DFT results

According to r2SCAN+U, triclinic Mn<sub>3</sub>ZnCaSi<sub>5</sub>O<sub>15</sub> (P-1) has a volume of 11.7 Å³/atom.